r2SCAN predicts that Nb14ZnSn [P4/mmm] has a bare plasma frequency ωpl of 4.25 eV, an RMS Fermi velocity of 3.37 ×10⁵ m/s, a product of resistivity and mean free path of 9.98 ×10⁻¹⁶ Ω m², a plasma frequency along the direction where it is lowest of 4.19 eV, a maximum plasma energy ħω_p of 4.37 eV and a resistivity scaling figure of merit ρλ for the best axis of 9.57 ×10⁻¹⁶ Ω m².

r2SCAN gives Y2CuGa3 [P3m1] a bare plasma frequency ωpl of 2.50 eV, an RMS Fermi velocity of 4.95 ×10⁵ m/s, a product of resistivity and mean free path of 42.3 ×10⁻¹⁶ Ω m², a plasma frequency along the direction where it is lowest of 1.39 eV, a maximum plasma energy ħω_p of 2.90 eV and a resistivity scaling figure of merit ρλ for the best axis of 32.4 ×10⁻¹⁶ Ω m².

r2SCAN predicts that Lu3PtAl3Si2 [P-62m] has a bare plasma frequency ωpl of 3.43 eV, an RMS Fermi velocity of 4.84 ×10⁵ m/s, a product of resistivity and mean free path of 21.8 ×10⁻¹⁶ Ω m², a plasma frequency along the direction where it is lowest of 3.10 eV, a maximum plasma energy ħω_p of 3.59 eV and a resistivity scaling figure of merit ρλ for the best axis of 20.6 ×10⁻¹⁶ Ω m².

r2SCAN+U gives FeRh2IrO8 [Cmmm] a bare plasma frequency ωpl of 1.56 eV, an RMS Fermi velocity of 1.54 ×10⁵ m/s, a product of resistivity and mean free path of 34.3 ×10⁻¹⁶ Ω m², a plasma frequency along the direction where it is lowest of 1.00 eV, a maximum plasma energy ħω_p of 1.96 eV and a resistivity scaling figure of merit ρλ for the best axis of 24.4 ×10⁻¹⁶ Ω m².